First-principles data

Compound, Symmetry, System, Theory, Remark, Result
Nb₂GaC MAX phase, -, +2.4% uniaxial strain along [11-20], HSE, -, theoretical Eg 0.00 eV
CoNb₂S₆, No. 2, at 300 K, r2SCAN+rVV10, -, frequency below which phonons contribute 50% of κL in 100 nm grains 86 1/cm; frequency below which phonons contribute 90% of κL in 100 nm grains 205 1/cm
AlInB8P6Sb4, Pm, -1% uniaxial strain along [010], HSE, -, theoretical Eg 0.63 eV
CuNi₂S₃, No. 43, -, r²SCAN, -, distance between the nearest nickel and sulfur atoms 2.18 angstrom; distance between the nearest copper and sulfur atoms 2.25 angstrom
Eu₂HI₂F, No. 115, -, r2SCAN+rVV10 shifted to the HSE06 gap, -, refractive index perpendicular to the c axis at 589 nm 2.12; real part of the refractive index for E ∥ c at 589 nm 2.08
CaSiN2, P21/c, -, r²SCAN, -, hole effective mass along a direction 8° from [101] 0.99 m_0; effective hole mass parallel to b 1.4 m_0; hole effective mass along a direction 5° from [101̄] 5.2 m_0
In₂Al₄N₃P₃, No. 156, -, GGA-PBEsol, -, N(E) within ~0.4 eV of EF 0.059 states/eV per atom
NiMn2O4, P1, -, r2SCAN+U, -, energy above hull (E_hull) 28 meV/atom; volumetric mass density 5.18 g/cc
Am₂AuP₂O, No. 12, -, r²SCAN, -, magnetic moment on the gold atom -0.04 μ_B; magnetic moment on the oxygen atom -0.13 μ_B
beta-NaGaO₂, -, -, r²SCAN, -, distance between the nearest gallium and oxygen atoms 1.84 angstrom; distance between the nearest sodium and oxygen atoms 2.28 angstrom
MoAl, No. 227, -, LDA, without LO-TO splitting, ω_max(Γ) 363 1/cm
AgH₃N₃C₃O₃Cl, No. 160, -, OFR2, -, cell volume per atom 12.8 Å³/atom
ramsdellite-type TiO₂, -, at 300 K, r²SCAN, -, frequency below which phonons contribute 50% of κL in 100 nm grains 107 1/cm; frequency below which phonons contribute 90% of κL in 100 nm grains 306 1/cm
MnInAlS₄, No. 82, -, r2SCAN shifted to the HSE06 gap, -, refractive index in the long-wavelength limit 2.24; ion-clamped dielectric constant 5.04; real refractive index (589 nm) 2.35; long-wavelength refractive-index anisotropy 0.018; optical anisotropy Δn (589 nm) 0.022; V-number 16
NbCoPtSi₂, No. 119, -, PET-OMat-S (machine-learned potential), -, B0 192 GPa
Y2RuPtZn, Imm2, -, PET-OMat-S (machine-learned potential), -, lowest Γ-point phonon frequency excluding acoustic modes (imaginary reported as negative) 101.3 1/cm